DFT results

## Rb3TaTe4 (I-43m)
HSE06 results
unit-cell volume (16 atoms): 709.3 Å³

## In2SbSeS (P-3m1)
r²SCAN+rVV10 results
unit cell volume (Z = 2): 296.0 Å³